{"compound": "BiCoTeO₆", "space_group": "P3̄1c", "method": "r2SCAN+U", "relative weight of four-phonon processes in the scattering of heat-conducting phonons at room temperature (r2SCAN+U Boltzmann transport) [%]": 6.9}